Compound	Symmetry	Case	Functional	Remark	Result
Ba4PdPt	C2/m	-	r²SCAN+rVV10	-	heat of formation -0.54 eV/atom
L12 PuAl$_{3}$	-	-	r²SCAN	-	magnetization M 0.00 μB/atom
CdCo2F6	P-31m	-	r²SCAN+U	-	calculated smallest valence-to-conduction band separation at the same k-point 3.08 eV
Sr2Cr3As2O2	I4/mmm	dilute P solute	r²SCAN	it replaces As	solution energy E$_{sol}$ at solute saturation -0.09 eV; volume difference relative to the pure host -3.2 Å³ per solute atom
Zr3RhPd2Al3	P-62m	(10-10) surface, 6.2 Å film	HSE	doubtful: it includes the strain energy of another functional's geometry	surface energy 2.04 J m-2
orthorhombic MgTiAu$_{2}$	Pmmm	-	r²SCAN	-	volume 17.2 Å3/atom
tetragonal Ti$_{2}$InSi	P4/mmm	-	rVV10	-	D(E) averaged from about 0.2 eV below to about 0.2 eV above E$_{F}$ 0.596 states/eV per atom
beta-CsBiS$_{2}$	P2$_{1}$/c	-	r²SCAN+rVV10	-	crystallographic density D$_{x}$ 5.07 g/cm^3; signed distance to the hull of all other phases (positive above) 31 meV per atom; E$_{coh}$ 3.26 eV/atom
Ca4Ga2Si5	P2/m	-	r²SCAN	-	avg. Bader charge (Ca) 1.37 e; avg. Bader charge (Ga) -0.57 e; avg. Bader charge (Si) -0.87 e
hexagonal LaNiPdGa	P$\bar{6}$m2	-	r²SCAN	-	V$_{zz}$(Ni) 3.93 ×10²¹ V/m²; Ni-site field-gradient asymmetry parameter 0.00; Ni NQCC (absolute value) 15.4 MHz; highest pure quadrupole resonance frequency of nickel 7.70 MHz; V$_{zz}$(Pd) 11.3 ×10²¹ V/m²; Pd-site field-gradient asymmetry parameter 0.00
orthorhombic Na$_{2}$CoSe$_{2}$	Ibam	-	r²SCAN	-	calculated band gap E$_{g}$ 1.34 eV
tetragonal Be$_{2}$GeSiP$_{4}$	I$\bar{4}$	-	ensemble Monte Carlo (on r²SCAN's valleys corrected by HSE06)	-	drift velocity of electrons in an electric field of 100 kV/cm 1.15 10⁷ cm/s
orthorhombic BiInTe	Pnma	-	HSE06 with spin–orbit coupling	-	undoped electrical conductivity over relaxation time along the a axis at 300 K 0.0028 ×10¹⁸ per Ω m s; undoped electrical conductivity over relaxation time along the a axis at 600 K 0.25 ×10¹⁸ per Ω m s; undoped electrical conductivity over relaxation time along the a axis at 900 K 1.3 ×10¹⁸ per Ω m s; intrinsic b-axis conductivity normalised by the relaxation time τ at 300 K 0.0019 ×10¹⁸ per Ω m s; intrinsic b-axis conductivity normalised by the relaxation time τ at 600 K 0.20 ×10¹⁸ per Ω m s; intrinsic b-axis conductivity normalised by the relaxation time τ at 900 K 1.4 ×10¹⁸ per Ω m s
beta-Si$_{3}$N$_{4}$	P6$_{3}$/m	indium substituting for silicon	DD-RSH-CAM	further charges may be stable	emission bandwidth at 300 K for electron capture by a center of charge 0 0.72 eV
orthorhombic W$_{2}$MoCo$_{3}$	Pmm2	-	HSE	-	volume 12.8 Å3/atom
monoclinic Pb$_{5}$Zr$_{3}$Ti$_{2}$O$_{15}$	Cm	-	HSE	-	calculated band gap E$_{g}$ 3.86 eV